When Tm5S7 (C2/m, #12) is calculated with r2SCAN meta-GGA, the Im ε_inter at ħω = 3 eV is 0.45 and the Im ε_inter at ħω = 5 eV is 8.6.
When MnCo2 (P-3m1) is calculated with r2SCAN meta-GGA, the Mn magnetic moment is 3.40 Bohr magnetons and the Co magnetic moment is 2.03 Bohr magnetons.